{"formula": "Hf3SbN", "sg": "Pm-3m", "xc": "HSE06", "calculated energy gap [eV]": 0.0}
{"formula": "Hf8CuRuRh2", "sg": "I4/mmm", "xc": "HSE06", "calculated energy gap [eV]": 0.0}
{"formula": "CdSnSTe", "sg": "Cm", "xc": "HSE06", "calculated energy gap [eV]": 1.7}
{"formula": "V6PtGa", "sg": "Pm-3", "xc": "HSE06", "calculated energy gap [eV]": 0.0}
{"formula": "Na5YW4O16", "sg": "I41/a", "xc": "HSE06", "calculated energy gap [eV]": 6.2}
{"formula": "In8Ge7O24(CO4)", "sg": "Pm", "xc": "HSE06", "calculated energy gap [eV]": 3.6}
{"formula": "Y2FeIrO7", "sg": "Imma", "xc": "r2SCAN+U", "calculated energy gap [eV]": 0.0}
{"formula": "K5MnZrNbO5F6", "sg": "P-42_1m", "xc": "r2SCAN+U+rVV10", "calculated energy gap [eV]": 2.6}